r2SCAN predicts that WFe3Pd4 [I4/mmm] has a volume of the conventional unit cell of 224.6 Å³ and a number of formula units Z of 2.
MACE-MPA-0+D3(BJ) (machine-learned potential) gives Cd4Zn2SeS5 [P3m1] a volume of the unit cell (Z = 1) of 285.5 Å³.
PBEsol predicts that OsRhAl2 [Fm-3m] has a unit cell volume of 213.2 Å³, a number of formula units Z of 4 and a volume per atom of 13.33 Å³.
HSE06 predicts that CuCd2InS4 [I-42m] has a unit cell volume (Z = 2) of 375.7 Å³.
r2SCAN predicts that Ta3O4N [P3c1] has a unit cell volume (Z = 6) of 569.8 Å³.
r2SCAN gives NbGe [P213] a cell volume of 135.4 Å³, a number of formula units Z of 4 and a volume per atom of 16.93 Å³.
MACE-MPA-0 (machine-learned potential) gives rock-salt uranium monoantimonide a cell volume V (8 atoms) of 238.8 Å³.
PBEsol predicts that Li4Bi2Al2Se3S5 [P1] has a unit-cell volume of 372.3 Å³, a number of formula units Z of 1 and a volume per atom of 23.27 Å³.
r2SCAN+rVV10 predicts that δ-calcium tellurite has a cell volume V (Z = 8) of 672.0 Å³ and a volume per atom of 16.80 Å³.
rev-vdW-DF2 predicts that HfPdAgAl [F-43m] has a unit cell volume of 272.6 Å³, a number of atoms in the cell of 16 and a volume per atom of 17.04 Å³.
PBEsol gives Mn2Fe2N [Pmma] (remark: doubtful) a unit-cell volume (Z = 2) of 99.72 Å³.
r2SCANh gives InAlP2 [Pna2_1] a unit cell volume of 365.1 Å³ and a number of formula units Z of 4.
rMS-RPBEl predicts that InAl3As2Sb2 [P3m1] has a unit cell volume of 223.6 Å³ and a number of formula units Z of 1.
r2SCAN predicts that ScInN2 [R-3m] has a volume of the unit cell (hexagonal axes) of 144.8 Å³, a number of atoms in the cell of 12 and a volume per atom of 12.07 Å³.
r2SCAN+rVV10 predicts that CsTiS2 [Ama2] has a conventional cell volume (Z = 4) of 555.4 Å³.
GFN1-xTB (tight binding) gives Ti5HfN6 [P-3m1] a unit cell volume (12 atoms) of 111.7 Å³.
PET-OMat-S (machine-learned potential) predicts that CGeSi [Imma] has a volume of the unit cell of 180.3 Å³ and a number of formula units Z of 4.
r2SCAN predicts that WMnFeGa [F-43m] has a unit cell volume of 197.7 Å³ and a number of formula units Z of 4.
r2SCANh gives Bi2SeS2 [P-3m1] a volume of the unit cell of 142.2 Å³ and a number of formula units Z of 1.
PBEsol predicts that wurtzite AlAs [P63mc] has a cell volume of 91.60 Å³ and a number of formula units Z of 2.
r2SCAN predicts that SrMnSbF [P4/nmm] has a conventional cell volume (Z = 2) of 177.4 Å³.
HSEsol gives Sc5Ag4Al [P4/mmm] a volume of the conventional unit cell (Z = 1) of 194.4 Å³.
PET-MAD-S 1.6 (machine-learned potential) predicts that Ba5SnS6 [C2/m] has a unit cell volume (Z = 2) of 759.5 Å³.
r2SCAN gives GaAl4PAs4 [Imm2] a unit cell volume of 447.1 Å³ and a number of atoms in the cell of 20.
r2SCAN gives NbSbO4 [P-1] a unit-cell volume of 171.8 Å³ and a number of formula units Z of 2.
LDA predicts that Sc4PSe3 [Pm-3m] has a unit-cell volume of 150.0 Å³ and a number of atoms in the cell of 8.
PBEsol gives Ag2As2S3Se3 [Cm] a unit cell volume of 434.4 Å³ and a number of atoms in the cell of 20.
vdW-DF3-opt1 gives strontium zirconium trioxide (SrZrO3) [R-3] a unit cell volume (hexagonal axes, 30 atoms) of 442.1 Å³ and a volume per atom of 14.74 Å³.
r2SCAN+D3(BJ) gives WZrS4 [P-3m1] a cell volume V (12 atoms) of 240.6 Å³.
r2SCAN+rVV10 predicts that Zn2F3I [Cm] has a cell volume V of 254.1 Å³ and a number of formula units Z of 2.
r2SCAN+rVV10 predicts that Sr3Te2Se [P-3m1] has a unit cell volume of 208.3 Å³, a number of formula units Z of 1 and a volume per atom of 34.72 Å³.
r2SCAN predicts that LaPdIn2Si [Imm2] has a unit cell volume (10 atoms) of 222.1 Å³.